First-principles data

DFT-r2SCAN run on CmVO₄ [I4₁/amd] finished: formation energy from the elements = -3.17 eV/atom
r2SCAN+rVV10 run on AuLa₂Te [R3̄m] finished: formation energy from the elements = -1.27 eV/atom
DFT-r2SCAN run on 1T-TaS2 [P-3m1] (remark: doubtful: it includes the strain energy of another functional's geometry) finished: formation energy from the elements = -1.20 eV/atom [experiment: TaS2 (phase not stated): formation enthalpy = -354 kJ/mol (298.15 K)]
r2SCANh run on WNbLiO₆ [P4̄2₁m] finished: formation energy from the elements = -2.57 eV/atom